Computed values

## tetragonal Cs2InCl5 (space group P4/mmm)
PET-OMat-S (machine-learned potential) results
cell volume: 305.4 Å³
number of formula units Z: 1
volume per atom: 38.17 Å³

## orthorhombic MgAgAl (space group Amm2)
DFT (r2SCAN) results
volume of the conventional unit cell: 434.6 Å³
number of formula units Z: 8

## WP2 (space group P63/mmc)
RPBE results
unit cell volume: 102.1 Å³
number of formula units Z: 2

## cubic BaPdGe (space group P2_13)
MACE-MPA-0 (machine-learned potential) results
unit-cell volume: 325.7 Å³
number of formula units Z: 4

## monoclinic RuPd15B8 (space group Cm)
DFT (r2SCAN) results
volume of the unit cell (48 atoms): 606.7 Å³

## trigonal VMoN2 (space group P-3m1)
DFT-PBEsol results
unit-cell volume (4 atoms): 36.50 Å³
volume per atom: 9.124 Å³

## trigonal HfPt4Se9Te (space group P3m1)
BEEF-vdW results
volume of the conventional unit cell: 373.7 Å³
number of formula units Z: 1

## monoclinic IrSeBr (space group P2_1/m)
r2SCAN+D4 results
unit cell volume (6 atoms): 137.6 Å³